- scandium tungsten oxide Sc6WO12 (space group R-3), strained +1.8% in shear between [1-100] and [0001]: r²SCAN lowest q = 0 optical phonon frequency ν_opt (minus sign if imaginary) 131.6 cm⁻¹